PBEsol predicts that HfZrN2 (space group No. 164) has a density of electronic states g(E) within roughly 0.2 eV on either side of the Fermi level of 0.276 states/eV per atom, a Voigt–Reuss–Hill shear modulus of 167.7 GPa, an aggregate Young's modulus Y (VRH) of 417.2 GPa, an elastic stiffness coefficient c11 of 526.1 GPa, an elastic stiffness coefficient c12 of 147.9 GPa and an elastic stiffness coefficient c13 of 136.3 GPa.